DFT results

Within hybrid DFT (HSE06), monoclinic Na<sub>2</sub>In<sub>2</sub>SiS<sub>6</sub> (Cc, #9) is found to have a calculated lowest direct bandgap of 3.49 eV. Experiment gives it a band gap of 3.27 eV (monoclinic). Within r²SCAN+rVV10, SrAu2SnSe4 (I222) is found to have a calculated lowest direct bandgap of 1.00 eV and a calculated electronic band gap E<sub>g</sub> with SOC included of 0.87 eV. monoclinic Ag<sub>2</sub>TeS<sub>3</sub> (Cc, #9) was studied in hybrid DFT (HSE06), where its calculated lowest direct bandgap equals 2.27 eV, its calculated electronic band gap E<sub>g</sub> with SOC included equals 2.23 eV and its calculated spin-orbit-corrected direct band-gap energy equals 2.23 eV. CdSb2 (I4122) was studied in hybrid DFT (HSE06), where its calculated lowest direct bandgap equals 0.74 eV. RbLiAg2Te2 (C2/m) was studied in hybrid DFT (HSE06), where its calculated lowest direct bandgap equals 1.31 eV, its calculated electronic band gap E<sub>g</sub> with SOC included equals 1.14 eV and its calculated spin-orbit-corrected direct band-gap energy equals 1.18 eV. triclinic C<sub>18</sub>H<sub>16</sub>O<sub>5</sub>S (P-1, #2) was studied in r²SCAN+rVV10, where its calculated lowest direct bandgap equals 2.54 eV. cubic tantalum iridium silicide (TaIrSi) (F-43m, #216) was studied in hybrid DFT (HSE06), where its calculated lowest direct bandgap equals 2.24 eV, its crystallographic density D<sub>x</sub> equals 12.95 g cm⁻³ and its E<sub>hull</sub> (compound itself excluded from the hull) equals 70 meV atom⁻¹. Ag2PdCl2F2 (Cmce) was studied in hybrid DFT (HSE06), where its calculated lowest direct bandgap equals 2.49 eV and its calculated electronic band gap E<sub>g</sub> with SOC included equals 2.44 eV. Within hybrid DFT (HSE06), trigonal Mn<sub>2</sub>AtCl<sub>3</sub> (P-3m1, #164) is found to have a calculated lowest direct bandgap of 3.43 eV and a calculated electronic band gap E<sub>g</sub> with SOC included of 2.82 eV. Within r²SCAN+rVV10, tetragonal In<sub>2</sub>GeTe (I-42d, #122) is found to have a calculated lowest direct bandgap of 0.24 eV and a calculated electronic band gap E<sub>g</sub> with SOC included of 0.08 eV. KCu2VS4 (Ama2) was studied in hybrid DFT (HSE06), where its calculated lowest direct bandgap equals 2.16 eV and its calculated electronic band gap E<sub>g</sub> with SOC included equals 2.10 eV. Within hybrid DFT (HSE06), orthorhombic neodymium thulium telluride (NdTmTe<sub>3</sub>) (Pnma, #62) (remark: 4f levels left out) is found to have a calculated lowest direct bandgap of 0.50 eV.